Simulation summary

r2SCAN+D3(BJ) gives WHf2ZrS5Se3 (Pm) a cell volume (Z = 1) of 265.8 Å³.
DFT-r2SCAN gives ScMgPdSn (F-43m) a cell volume (Z = 4) of 309.4 Å³.
PET-OMAD-S (machine-learned potential) predicts that TiPd7 (I4/mmm) has a cell volume (Z = 2) of 232.1 Å³ and a volume per atom of 14.51 Å³.
GAM gives SnSiGe2 (Pmm2) a cell volume of 106.1 Å³ and a number of atoms in the cell of 4.
r2SCAN+rVV10 predicts that W7Mo4Tc2Pb (P4/nmm) has a cell volume of 458.6 Å³ and a number of formula units Z of 2.
DFT-PBEsol predicts that Ti4Si5Ge3 (Cm) has a cell volume of 349.8 Å³, a number of formula units Z of 2 and a volume per atom of 14.58 Å³.
DFT-r2SCAN predicts that La3Rh9Ga2Ge4 (P-62m) has a cell volume of 314.5 Å³ and a number of formula units Z of 1.
GFN1-xTB (tight binding) predicts that In2PAs (P-4m2) has a cell volume of 218.3 Å³ and a number of formula units Z of 2.
DFT-r2SCAN predicts that rock salt BaO has a cell volume of 170.3 Å³, a number of atoms in the cell of 8 and a volume per atom of 21.28 Å³.
DFT-r2SCAN predicts that BaGa2P2O7 (R32) (remark: doubtful: the cell's symmetry or starting geometry may have kept it from a lower structure) has a cell volume (hexagonal axes) of 611.1 Å³, a number of formula units Z of 3 and a volume per atom of 16.97 Å³.
DFT-HSE06 gives CaSiN2 (I-42d) a cell volume of 191.6 Å³ and a number of formula units Z of 4.
PET-OMat-S (machine-learned potential) predicts that KCaSb (P4/nmm) has a cell volume of 237.3 Å³ and a number of formula units Z of 2.